According to DFT (PBEsol), the (100) surface of Co2Pd14S7 in Fmm2 has a surface energy γ of 1.15 J m⁻². At the r²SCAN+rVV10 level, strontium digallide(10-11) in P6/mmm shows a surface energy γ of 0.96 J m⁻².